DFT results

1. Bi2 Mg1 O6 Pd1 in P2_1/c, at T = 600 K: DFT-r2SCAN lattice component of thermal conductivity (κ_l) 2.0 W m⁻¹ K⁻¹, isotopically pure lattice thermal conductivity 2.0 W m⁻¹ K⁻¹, κ_lat (grain size 100 nm) 1.7 W m⁻¹ K⁻¹, thermal diffusivity of the lattice 0.62 mm²/s, volumetric heat capacity at constant volume 3.15 MJ/(m³ K), heat-capacity-weighted relative anharmonic linewidth (% of phonon frequency) 7.1
2. monolayer WSSe (S side down) on Ta(110): r2SCAN+rVV10 energy per unit area to separate the interface into unrelaxed slabs 1.787 J/m^2, interface distance d 2.237 Å, WF of the contact 4.982 eV, vacuum-level shift ΔE_vac upon sheet adsorption -1.019 eV
3. Al2 La1 Mg1 Pt4 in R-3m, silicon on the aluminum site, site fraction 1/8: DFT-r2SCAN density of electronic states g(E) within roughly 0.4 eV on either side of the Fermi level 0.345 states/eV per atom
4. Cu1 Sm1 Sn1 in P6_3/mmc: DFT-r2SCAN mean Bader basin volume V_Bader of Sm 20.0 Å^3, mean Bader basin volume V_Bader of Cu 18.6 Å^3, mean Bader basin volume V_Bader of Sn 30.0 Å^3
5. Be2 H8 La1 Na1 in P-3: r2SCAN shifted to the HSE06 gap RI (long-wavelength limit) 1.87, ε_inf 3.48, refractive index at 589 nm 1.93, Δn (long-wavelength limit) 0.035, refractive-index anisotropy at 589 nm 0.050, Abbe's number 20
6. WSi2 contact to Si(111), with segregated Be: DFT-r2SCAN specific interfacial energy 1.71 J/m^2
7. Ba2CuWO6 in C2: r2SCAN+U size of the spin moment per copper atom with spin-orbit interaction included 0.68 μB
8. Pmc21 AlInN2(010) [wurtzite (10-10)] on P21/m V2O5(001): r2SCAN+rVV10 interface separation energy 0.65 J/m^2, shortest film–substrate distance 2.27 Å, interface dipole -2.07 eV
9. ReB2-type WB2, (10-10) surface, outermost layer WB2, subsurface WB2: DFT-r2SCAN E_surf 3.32 J/m^2
10. MnC10O2N8H8 in P-1: r2SCAN+rVV10 antiferromagnetic ordering temperature 23 K, T_MF 79 K, Curie–Weiss θ -79 K, spin wave (SW) bandwidth W_SW 8.2 meV
11. Al1 Ga2 In1 O6 in C2/c: DFT-r2SCAN valence-band hole effective mass at an angle of 22° to a 0.89 mₑ, m_h* (22° from c*) 6.7 mₑ, effective hole mass parallel to b 26 mₑ
12. Nb2 Pt1 S2 Se4 in C2/m: r2SCAN+rVV10 heat of formation -0.88 eV atom⁻¹
13. C8H12ClNO2 in Cc: DFT-HSE06 theoretical smallest direct band-gap energy E_g,dir 4.12 eV, theoretical band gap with SOC 4.12 eV
14. B2 La2 Rh5 Sn1 in P4/mbm: DFT-r2SCAN EFG tensor eigenvalue V_zz for La 27.5 ×10²¹ V/m², η_Q(La) 0.24, La quadrupolar coupling magnitude 137 MHz, La NQR frequency ν_NQR (highest line) 29.1 MHz, EFG tensor eigenvalue V_zz for Sn 16.4 ×10²¹ V/m², η_Q(Sn) 0.00
15. TlMoO2(PO4) in Fddd: DFT-r2SCAN Tl-projected mean phonon frequency 39 cm^-1, Mo-projected mean phonon frequency 267 cm^-1, P-projected mean phonon frequency 635 cm^-1, O-projected mean phonon frequency 481 cm^-1
16. EuMn7O12 in Im-3: r2SCAN+U Im ε_inter at ħω = 3 eV 1.6, Im ε_inter at ħω = 5 eV 5.0
17. rock-salt TbN(100) deposited on tetragonal La2O2Te(103): r2SCAN+rVV10 interface separation energy 0.961 J/m^2, shortest film–substrate distance 2.28 Å, interface dipole -0.203 eV
18. In1 P1, indium-vacancy-assisted migration of indium-site iron, 3- charge state, unpaired electrons: 5: DFT-r2SCAN migration barrier for 3D diffusion 1.52 eV, highest TS energy among impurity hops 1.48 eV
19. Co1 Ni2 Te2 in Ibam: DFT-r2SCAN EFG tensor eigenvalue V_zz for Ni -1.66 ×10²¹ V/m², η_Q(Ni) 0.61, Ni quadrupolar coupling magnitude 6.51 MHz, Ni NQR frequency ν_NQR (highest line) 3.45 MHz, EFG tensor eigenvalue V_zz for Co -0.66 ×10²¹ V/m², η_Q(Co) 0.10
20. Ba1 Cu16 Se32 Si8 Sr7 in I222: r2SCANh cell volume per atom 23.8 Å3/atom
21. Rh3 Th7 in P6_3mc: rVV10 magnetic moment 0.00 μ_B/atom
22. Ag1 Al2 Na1 Se4 in I-4: DFT-r2SCAN heat of formation -0.98 eV atom⁻¹
23. B2 H12 Li2 N2 in P2_12_12_1: r2SCAN+rVV10 compression modulus 16 GPa
24. TaRh2Pt in P4/mmm: DFT-r2SCAN (remark: metallic, and in good metals electrons carry most of the heat) Pugh ratio (K/G) 1.92, longitudinal sound velocity 5.48 km s⁻¹, shear sound velocity 3.03 km s⁻¹, Debye-averaged speed of sound 3.38 km s⁻¹, Debye temperature 410 K, minimum lattice thermal conductivity κ_min 1.1 W m⁻¹ K⁻¹